r2SCAN meta-GGA gives SrRhZn3 [C2/m] a C44 of 40.9 GPa, a C55 of 12.3 GPa, a C66 of 13.1 GPa, a C15 of -9.8 GPa, a C25 of 8.5 GPa and a C35 of 8.5 GPa.
r²SCAN shifted to the HSE06 gap predicts that Ag2Cu2NpS4 [C2/m] has a theoretical optical absorption onset relative to E_g of 0.37 eV, a direct absorption onset at α = 10 μm⁻¹ of 2.01 eV, a direct absorption coefficient at 589 nm of 11 per μm and a photovoltaic efficiency limit of a 0.5 μm film from direct optical transitions of 24.0 %.